First-principles data

lithium erbium tin sulfide (Li3Er3SnS8) in R-3m
functional: DFT (r2SCAN)
ΔHf: -1.79 eV/atom

KBe2BO3F2 in R32, relaxed from C2
functional: DFT (r2SCAN)
ΔHf: -3.07 eV/atom